{"formula": "orthorhombic CuRuCaSi2", "sg": "No. 22", "case": "F222 ordering", "xc": "vdW-DF2", "remark": "doubtful: it includes the strain energy of another functional's geometry", "E − E(I-4m2 ordering) [meV per atom]": -36.05}